Computed values

formula & symmetry & theory & remark & result \\
\hline
Tb₅V₂O₁₂ & P-1, triclinic & DFT-HSE06 & 4f moments left out & sizes of the largest moments within atomic spheres (V) 0.40 μB \\
Co₂RhS₄ & C2/m, monoclinic & DFT-HSE06 & - & sizes of the largest moments within atomic spheres (Co) 0.48 μB; sizes of the largest moments within atomic spheres (Rh) 0.10 μB \\
CaPdF₅ & Immm, orthorhombic & DFT-HSE06 & - & sizes of the largest moments within atomic spheres (Pd) 0.55 μB \\
BaGd₂CoO₅ & Immm, orthorhombic & DFT-HSE06 & - & sizes of the largest moments within atomic spheres (Gd) 6.87 μB; sizes of the largest moments within atomic spheres (Co) 2.48 μB \\